First-principles data

HfFeSb (hafnium iron antimonide) in F-43m by r²SCAN => mean Bader basin volume (Hf) 15.5 Å³, mean Bader basin volume (Fe) 15.7 Å³, mean Bader basin volume (Sb) 26.2 Å³
Co2PdSe4 (cobalt palladium selenide) in P1, P1 ordering by HSE06 (remark: doubtful: it includes the strain energy of another functional's geometry) => formation energy -0.30 eV per atom
Ba-Mg-Ag compound Ba3MgAg3 in C2/m by r²SCAN => electrons per atom (filled shells, Ba 5p) 6.0, band centre from the Fermi level (filled shells, Ba 5p) -14.44 eV, electrons per atom (filled shells, Ag 4d) 9.9, band centre from the Fermi level (filled shells, Ag 4d) -5.00 eV
C4H10F4GeS2 in P21/c, under 4.5 GPa by r2SCAN+rVV10 => mean electron effective mass 1.69 electron masses
Pa-Al compound PaAl3 in Pm-3m, compare: structure by PBEsol against the same structure relaxed again => energy in PBEsol above the lower structure in its try's report 12 meV per atom
ZrTa2C2 (zirconium tantalum carbide) in R-3m by r²SCAN => density 11.73 g/cm³, energy above competing phases -9 meV/atom, cohesive energy 8.20 eV/atom, states at Fermi level 0.19 per eV per atom
K3Sr2OsO6 (potassium strontium osmium oxide) in C2/m by r²SCAN => electron mass (along a) 2.8 m_e, electron mass (along b) 47 m_e
WFeP2 (tungsten iron phosphide) in P63/mmc by r²SCAN => elastic constant (C11) 331 GPa, elastic constant (C12) 99.0 GPa, elastic constant (C13) 129 GPa, elastic constant (C33) 381 GPa, elastic constant (C44) 179 GPa
Sr2InGeS5 in Cmc21 by r²SCAN => electrons per atom (filled shells, S 3p) 4.9, band centre from the Fermi level (filled shells, S 3p) -3.81 eV
CsZn2HP2O8 in Cmce, valence-band holes by r2SCAN + spin-orbit coupling (remark: The holes are so heavy that they may hop rather than move in bands, which the calculation assumes) => Seebeck coefficient at 900 K (doping 1e+18 per cm³) 830 μV/K, Seebeck coefficient at 900 K (doping 1e+19 per cm³) 631 μV/K, Seebeck coefficient at 900 K (doping 1e+20 per cm³) 433 μV/K, Seebeck coefficient at 900 K (doping 1e+21 per cm³) 234 μV/K
amorphous Ge27Sb10Se34Te29 by r2SCAN+rVV10 (remark: a learned potential made the glass; this method failed its lab check; its conductivities tend to be low) => Allen-Feldman thermal conductivity at 300 K 0.140 W/(m K), thermal diffusivity at 300 K 0.112 mm²/s
V2CoC (vanadium cobalt carbide) in R3m by PET-OMat-S (machine-learned potential) (remark: without LO-TO splitting) => highest zone-center phonon frequency 727 cm⁻¹
ZnGe(PO4)2 in C2/m, conduction electrons by r2SCAN + spin-orbit coupling => Seebeck coefficient at 600 K (doping 1e+18 per cm³) -480 μV/K, Seebeck coefficient at 600 K (doping 1e+19 per cm³) -285 μV/K, Seebeck coefficient at 600 K (doping 1e+20 per cm³) -115 μV/K
MgCN2 in P63/mmc, interstitial N by r2SCAN with HSE06 band edges => emission width at 300 K (electron capture at charge 0) 0.92 eV
CuSc2NpO8 in C2/m by r2SCAN+U => formation energy -2.72 eV per atom
GaN/a-Hf0.6Ga0.4O1.54N0.17 interface by r2SCAN with hybrid band edges (remark: a learned potential made the glass; this method failed a lab check: barrier for electrons) => electron barrier 1.394 eV